Hf1 S6 Sn1 Zr1 (Cm), +1% equibiaxial strain in (001) by r2SCAN+D3(BJ) => maximum first-shell Zr–neighbour separation r_max 2.663 Å, (001) out-of-plane strain -0.613 %